DFT results

According to DFT-PBE, chalcostibite CuSbS₂ has a static k value of 27. In experiments on CuSbS2 (Pnma), the static permittivity is 100 (295 K, at 10 GHz, along chain axis).
According to SevenNet-0 (machine-learned potential), TiRuO4 [C2/m] has a softest optical mode frequency at q = 0 (negative if unstable) of 95.37 cm^-1.
According to DFT-PBEsol, HfTaW₂Si₄C₈ [Cm] has a DOS within ~0.4 eV of E_F of 0.330 states/eV per atom and a HfWSi₂C₄–TaWSi₂C₄ mixing energy (P3m1 endmembers as reference) of -1.135 meV per atom.
According to DFT-r2SCAN, V₅RhIr₄ [P4/mmm] has an abs. cross section per particle volume (small sphere in water, 400–700 nm) of 7.6 μm²/μm³ and an abs. cross section per particle volume (small sphere in water, 700–1350 nm) of 4.0 μm²/μm³.
At the r2SCAN shifted to the HSE06 gap level, SrCd₂F₆ [P3̄1m] shows a direct optical absorption onset E_onset at 1 μm⁻¹ of 6.84 eV, a calculated absorption onset relative to the band gap of 0.68 eV, a direct optical absorption onset E_onset at 10 μm⁻¹ of 7.53 eV, a direct contribution to the absorption coefficient at 589 nm of 0.00 per μm and an ideal PCE at 0.5 μm absorber thickness (direct transitions only) of 0.0 %.
According to DFT-r2SCAN, Au₆Zn₂In [C2/m] has an occupation n_5d per Au atom of 9.7, a gold 5d band centre (filled states only, Fermi level at zero) of -4.53 eV, an occupation n_3d per Zn atom of 10, a zinc 3d band centre (filled states only, Fermi level at zero) of -7.58 eV, an occupation n_5s per In atom of 1.4 and an indium 5s band centre (filled states only, Fermi level at zero) of -5.69 eV.
At the r2SCAN with HSE06 band edges level, a missing arsenic atom (v_As) in ZnGa₂SiAs₄ [I4̄2m] shows a 300 K emission peak width (FWHM) for capture of a CBM electron by the 0 charge state of 0.32 eV.
At the DFT-r2SCAN level, LaY₂Pt₉ [R3̄m] shows a DOS at E_F with SOC of 0.74 per eV per atom and a spin-orbit-corrected cohesive energy E_coh of 5.87 eV/atom.
At the r2SCAN+U level, ScCrO3 [Pnma] (remark: without LO-TO splitting) shows a highest phonon wavenumber at q = 0 (without LO–TO splitting) of 714 cm^-1.
At the DFT-r2SCAN level, half-Heusler NbIrGe [F4̄3m] shows a softest optical mode frequency at q = 0 (negative if unstable) of 198.7 cm^-1.
At the DFT-r2SCAN level, CuAl₂PN₄ [Pmn2₁] shows a volume of 10 Å³ per atom.
According to r2SCAN with HSE06 band edges, a zirconium-on-thulium substitution (Zr_Tm) in Tm₄O₄(BO₃)Cl [P2₁/c] (Wyckoff position 4e at (0.07, 0.62, 0.41)) (remark: 4f levels left out) has a (2−/3−) level relative to the valence band maximum of 6.19 eV and a (2−/3−) level's depth below the conduction band minimum of 0.34 eV.
At the EAM (force field) level, ordered Mo₀.₂₅W₀.₇₅ [Immm] shows a softest optical mode frequency at q = 0 (negative if unstable) of 136.3 cm^-1.
According to r2SCAN+rVV10, Sn₄Sb₃Se [Cmmm] has a 44 component of the elastic stiffness tensor in Voigt notation of 17.4 GPa, a 55 component of the elastic stiffness tensor in Voigt notation of 51.0 GPa and a 66 component of the elastic stiffness tensor in Voigt notation of 17.6 GPa.
According to r2SCAN+rVV10 with HSE06 band edges, P63/mmc BN(0001) on Fd-3m Si(111) has a valence band offset ΔE_v (positive if lower in the substrate) of -1.73 eV and a conduction band offset ΔE_c (positive if lower in the substrate) of 2.67 eV.
At the PET-OMAD-S (machine-learned potential) level, ordered CdS₀.₇₅Se₀.₁₂₅Te₀.₁₂₅ [R3m] shows a bulk modulus K of 56 GPa.
At the DFT-r2SCAN level, double perovskite LiSr2ReO6 [Fm-3m] shows a bandgap pressure coefficient α_P of -1.0 meV/GPa, a calculated dE_g/d ln V of 0.10 eV, a calculated direct-gap volume deformation potential a_V of -0.04 eV and a bulk modulus of elasticity of 105 GPa.
According to DFT-r2SCAN, La2Co3NiSi4 [P-4m2] has a V_zz(La) of -4.43 ×10²¹ V/m², a La-site field-gradient asymmetry parameter of 0.13, an absolute value of the nuclear quadrupole coupling constant of lanthanum of 22.1 MHz, a highest zero-field quadrupole resonance frequency of the La nuclei of 4.72 MHz, a V_zz(Ni) of -1.98 ×10²¹ V/m² and a Ni-site field-gradient asymmetry parameter of 0.21.
At the r2SCAN+rVV10 level, Fm-3m TbTe(100) on Fm-3m PbSe(100) shows a minimum interfacial distance of 2.95 Å.
According to HSE06 with spin–orbit coupling, electron transport in CuAuTeSe₃ [P2₁/m] has a Seebeck coefficient S at T = 300 K and doping concentration 1e+18 cm⁻³ of -398 μV K⁻¹, a Seebeck coefficient S at T = 300 K and doping concentration 1e+19 cm⁻³ of -206 μV K⁻¹ and a Seebeck coefficient S at T = 300 K and doping concentration 1e+20 cm⁻³ of -64 μV K⁻¹.
According to r2SCAN+U+rVV10 shifted to the HSE06 gap, RbTiI3 [C2/m] has a long-wavelength index of refraction of 1.98, a clamped-ion dielectric permittivity ε(∞) of 3.93, an index of refraction n for 589 nm light of 2.07, a static electronic birefringence of 0.075, a double refraction for 589 nm light of 0.148 and a direct optical absorption onset E_onset at 1 μm⁻¹ of 2.58 eV.
According to r2SCAN+rVV10 shifted to the HSE06 gap, Se [Cc] has a calculated absorption onset relative to the band gap of 0.09 eV, a direct optical absorption onset E_onset at 10 μm⁻¹ of 1.75 eV, a direct contribution to the absorption coefficient at 589 nm of 35 per μm and an ideal PCE at 0.5 μm absorber thickness (direct transitions only) of 29.9 %.
According to DFT-r2SCAN, ScNiCuSn [F4̄3m] has an occupation n_3d per Sc atom of 2.1, a scandium 3d band centre (filled states only, Fermi level at zero) of -2.34 eV, an occupation n_3d per Ni atom of 9.0, a nickel 3d band centre (filled states only, Fermi level at zero) of -1.76 eV, an occupation n_3d per Cu atom of 9.7 and a copper 3d band centre (filled states only, Fermi level at zero) of -3.58 eV.
At the DFT-HSE06 level, Zn4Se2STe [I-42m] shows a volume of 24 Å³ per atom.